{"formula": "Na6PF12", "sg": "P-1, #2", "xc": "r2SCAN meta-GGA", "total spin moment per formula unit [μB]": 0.00}
{"formula": "Pt2IrCo2Gd", "sg": "Imma, #74", "xc": "HISS", "remark": "another spin order may be lower", "total spin moment per formula unit [μB]": 12.26}
{"formula": "Mn3NdSr2O9", "sg": "C2/c, #15", "xc": "r2SCAN meta-GGA", "remark": "4f moments left out", "total spin moment per formula unit [μB]": 0.00}
{"formula": "CdI2-type GeI2", "sg": "P-3m1", "xc": "HSE06+D3", "total spin moment per formula unit [μB]": 0.00}
{"formula": "CrTiCN", "sg": "R3m, #160", "xc": "DFT (PBE)", "remark": "not the ground state", "total spin moment per formula unit [μB]": 1.72}
{"formula": "Na2HgF4", "sg": "Fd-3m", "xc": "r2SCAN+rVV10", "total spin moment per formula unit [μB]": 0.00}
{"formula": "Sc2GeSe5", "sg": "P-1, #2", "xc": "r2SCAN meta-GGA", "total spin moment per formula unit [μB]": 0.00}
{"formula": "Ru3Zr2SbAs", "sg": "R3m, #160", "xc": "revTPSS", "total spin moment per formula unit [μB]": 0.00}
{"formula": "FeMn5Pt6", "sg": "C2/m, #12", "xc": "HSE06 hybrid DFT", "remark": "another spin order may be lower", "total spin moment per formula unit [μB]": 27.05}
{"formula": "ScGdGe", "sg": "I4/mmm, #139", "xc": "r2SCAN meta-GGA", "total spin moment per formula unit [μB]": 8.05}
{"formula": "HgCuAg2Cl6", "sg": "P1, #1", "xc": "r2SCAN+rVV10", "total spin moment per formula unit [μB]": 0.00}
{"formula": "AlLi3SiO5", "sg": "Pna21, #33", "xc": "r2SCAN meta-GGA", "total spin moment per formula unit [μB]": 0.00}
{"formula": "AlW2B2", "sg": "Cmmm, #65", "xc": "r2SCAN meta-GGA", "total spin moment per formula unit [μB]": 0.00}
{"formula": "V3Ca3Sr2O13", "sg": "P1, #1", "xc": "r2SCAN+U", "total spin moment per formula unit [μB]": 0.00}
{"formula": "V12Ag11IF72", "sg": "Pm, #6", "xc": "r2SCAN meta-GGA", "total spin moment per formula unit [μB]": 0.00}
{"formula": "CuBS2", "sg": "P-1, #2", "xc": "r2SCAN meta-GGA", "total spin moment per formula unit [μB]": 0.00}